DFT results

formula	space group	method	calculated energy gap [eV]
C$_{2}$H$_{5}$N$_{3}$S$_{3}$	Cc	evGW0@r²SCAN	3.8